Computed values

When PbCu₃Ti₂O₇ [P6₃/mcm] is calculated with r2SCAN, the magnetic moment per formula unit is 1.00 μB.
When Y₆Bi₁₇NiO₃₆ [P1] is calculated with r2SCAN (remark: the magnetic order is undecided), the net moment is 3.0 μB/formula unit.
We ran r2SCAN on TaZn₂ [Fd3̄m] and found that its magnetic moment per formula unit is 0.00 μB.
When Sc₃AlSi₂ [Immm] is calculated with r2SCAN, the total magnetic moment is 0.00 μB per formula unit.
We ran r2SCAN on Ni2IrAu [P4/mmm] and found that its magnetic moment is 0.00 μB per formula unit.
When rhombohedral cadmium titanate is calculated with r2SCAN, the net magnetic moment is 0.00 μB per formula unit.
When Co2SSe [P4mm] is calculated with rev-vdW-DF2 (remark: doubtful), the magnetic moment is 0.46 μB/formula unit.
When Cd₄MnFe₄Al₆S₂₀ [I4̄2m] is calculated with r2SCAN (remark: the magnetic order is undecided), the magnetic moment is 5.00 μB/formula unit.
We ran r²SCAN+U on angelellite (Fe₄O₃(AsO₄)₂) and found that its magnetic moment is 0.00 μB per formula unit.
We ran HSE06+D3 on joegoldsteinite (manganese thiochromite) (remark: D3 may have made this false) and found that its magnetic moment is 11.00 μB per formula unit.
When Heusler Ir₂MnAl [Fm3̄m] is calculated with r2SCAN, the magnetic moment is 0.00 μB/formula unit.
We ran r2SCAN on Ti₆Ru₂C₅ [R3̄m] and found that its magnetic moment is 0.00 μB per formula unit.
When nickel tungstate (NiWO₄) [I4₁md] is calculated with r²SCAN+U (remark: the magnetic order is undecided), the net magnetisation is 2.00 μB per formula unit.
We ran revPBE on SrCaVO₄ [I4mm] (remark: other calculations of this phase find no net moment) and found that its total magnetic moment is 0.85 μB per formula unit.
When RbSc₅Te₈ [C2/m] is calculated with r²SCAN+rVV10, the total magnetic moment per formula unit is 0.00 μB.
We ran r²SCAN+rVV10 on Bi₂PtO₆ [P2₁2₁2₁] and found that its total spin moment is 0.00 μB/formula unit.
When CuAu-type ZrHg is calculated with LDA, the total magnetic moment per formula unit is 0.00 μB.
When Sr2CuTeO6 [I4/m] is calculated with r2SCAN, the magnetic moment per formula unit is 0.00 μB.
We ran r2SCAN on Pb2SiO4 [Cm] and found that its net moment per formula unit is 0.00 μB.
When iron vanadate-IV is calculated with LDA (remark: not the ground state), the net magnetisation is 4.52 μB per formula unit.
When Y3O3(BO3) [Cmc21] is calculated with r2SCAN, the net magnetic moment is 0.00 μB per formula unit.
When Nb₁₁VB₂₃H [P1] is calculated with r2SCAN, the total magnetic moment per formula unit is 0.00 μB.
When Sr₃LaFeO₆ [R3̄c] is calculated with PBE+U, the total spin moment is 0.00 μB/formula unit.
We ran r2SCAN on LaRhBi [Pnma] and found that its net moment is 0.00 μB/formula unit.